Calculated properties

Calculations on Sc2S2Te (space group R3m) with vdW-DF2 yield a volume of the unit cell (hexagonal axes) of 387.7 Å³ and a number of atoms in the cell of 15.

With PBE, we obtain for MgAl2HfO6 (space group R32) a volume of the unit cell (hexagonal axes) of 291.1 Å³ and a number of atoms in the cell of 30.

Calculations on monoclinic LaS₃Se₂TeTl₃Y₂ (space group Cm) with PBEsol yield a volume of the unit cell of 681.1 Å³ and a number of atoms in the cell of 24.

With LAK, we obtain for orthorhombic Ge₅Sn (space group Imm2) a volume of the unit cell of 315.9 Å³ and a number of formula units Z of 2.